First-principles data

Ta$_3$B$_8$ (space group Fmmm) | DFT (r2SCAN) | net moment per formula unit 0.00 μB
CrNi$_9$Zn$_2$ (space group P4/mmm) | DFT (r2SCAN) | net moment per formula unit 0.97 μB